First-principles data

- Ti2NiIr2CuGa2 [P-4m2]: r2SCAN meta-GGA field gradient Vzz (Ga) -0.46 ×10²¹ V/m², field gradient's asymmetry (Ga) 0.50, quadrupole coupling size (Ga) 1.91 MHz, highest NQR line (Ga) 0.992 MHz
- Ba2AlCr2F11 [P32]: r2SCAN+U field gradient Vzz (Al) -0.41 ×10²¹ V/m², field gradient's asymmetry (Al) 0.83, quadrupole coupling size (Al) 1.44 MHz, highest NQR line (Al) 0.392 MHz
- potassium manganese protactinium selenide (KMnPaSe4) [P21/m]: r2SCAN+rVV10 field gradient Vzz (K) -1.16 ×10²¹ V/m², field gradient's asymmetry (K) 0.14, quadrupole coupling size (K) 1.70 MHz, highest NQR line (K) 0.851 MHz, field gradient Vzz (Mn) -3.01 ×10²¹ V/m², field gradient's asymmetry (Mn) 0.56
- intermetallic Y4Ir2Cu [R-3m]: r2SCAN meta-GGA field gradient Vzz (Cu) 0.08 ×10²¹ V/m², field gradient's asymmetry (Cu) 0.00, quadrupole coupling size (Cu) 0.407 MHz, highest NQR line (Cu) 0.204 MHz
- Sr6Ge2ON [Fm-3m]: r2SCAN+rVV10 field gradient Vzz (N) 0.00 ×10²¹ V/m²
- intermetallic LaCo2 [P6/mmm]: r2SCAN meta-GGA field gradient Vzz (La) -10.1 ×10²¹ V/m², field gradient's asymmetry (La) 0.00, quadrupole coupling size (La) 50.3 MHz, highest NQR line (La) 10.8 MHz, field gradient Vzz (Co) 3.49 ×10²¹ V/m², field gradient's asymmetry (Co) 0.00
- UO2Br [Cmcm]: r2SCAN+rVV10 field gradient Vzz (Br) -13.6 ×10²¹ V/m², field gradient's asymmetry (Br) 0.19, quadrupole coupling size (Br) 102 MHz, highest NQR line (Br) 51.2 MHz
- Cu3Au8Ga2 [P2/m]: r2SCAN meta-GGA field gradient Vzz (Ga) -2.51 ×10²¹ V/m², field gradient's asymmetry (Ga) 0.63, quadrupole coupling size (Ga) 10.4 MHz, highest NQR line (Ga) 5.52 MHz
- barium gold gallium germanide (BaAuGa2Ge) [I4mm]: r2SCAN meta-GGA field gradient Vzz (Ba) 6.19 ×10²¹ V/m², field gradient's asymmetry (Ba) 0.00, quadrupole coupling size (Ba) 35.3 MHz, highest NQR line (Ba) 17.7 MHz, field gradient Vzz (Ga) 5.12 ×10²¹ V/m², field gradient's asymmetry (Ga) 0.76
- intermetallic CrRh4ZnGa2 [P4/mmm]: r2SCAN meta-GGA field gradient Vzz (Cr) 1.06 ×10²¹ V/m², field gradient's asymmetry (Cr) 0.22, quadrupole coupling size (Cr) 3.83 MHz, highest NQR line (Cr) 1.93 MHz, field gradient Vzz (Rh) 2.70 ×10²¹ V/m², field gradient's asymmetry (Rh) 0.61
- Ag3InHfTe4 [P-43m]: r2SCAN+rVV10 field gradient Vzz (Ag) -2.82 ×10²¹ V/m², field gradient's asymmetry (Ag) 0.00, field gradient Vzz (In) 0.00 ×10²¹ V/m², field gradient Vzz (Hf) 0.00 ×10²¹ V/m², field gradient Vzz (Te) -8.30 ×10²¹ V/m², field gradient's asymmetry (Te) 0.00
- magnesium iron boride (MgFeB4) [Cmmm]: r2SCAN meta-GGA field gradient Vzz (Mg) 0.32 ×10²¹ V/m², field gradient's asymmetry (Mg) 0.06, quadrupole coupling size (Mg) 1.52 MHz, highest NQR line (Mg) 0.455 MHz, field gradient Vzz (Fe) -3.81 ×10²¹ V/m², field gradient's asymmetry (Fe) 0.83
- intermetallic ZrIn2 [Pnma]: r2SCAN meta-GGA field gradient Vzz (Zr) -2.36 ×10²¹ V/m², field gradient's asymmetry (Zr) 0.98, quadrupole coupling size (Zr) 10.1 MHz, highest NQR line (Zr) 2.67 MHz
- calcium gold zinc germanide (Ca2Au3ZnGe4) [P-4m2]: r2SCAN meta-GGA field gradient Vzz (Ca) 1.33 ×10²¹ V/m², field gradient's asymmetry (Ca) 0.00, quadrupole coupling size (Ca) 1.31 MHz, highest NQR line (Ca) 0.282 MHz, field gradient Vzz (Zn) -2.65 ×10²¹ V/m², field gradient's asymmetry (Zn) 0.00
- intermetallic La5Pd2In [I4/mcm]: r2SCAN meta-GGA field gradient Vzz (Pd) -5.22 ×10²¹ V/m², quadrupole coupling size (Pd) 83.3 MHz, highest NQR line (Pd) 25.0 MHz, field gradient Vzz (In) -2.61 ×10²¹ V/m², field gradient's asymmetry (In) 0.00
- intermetallic CaAg4 [I4/m]: r2SCAN meta-GGA field gradient Vzz (Ca) -1.13 ×10²¹ V/m², field gradient's asymmetry (Ca) 0.00, quadrupole coupling size (Ca) 1.12 MHz, highest NQR line (Ca) 0.239 MHz, field gradient Vzz (Ag) -3.95 ×10²¹ V/m², field gradient's asymmetry (Ag) 0.37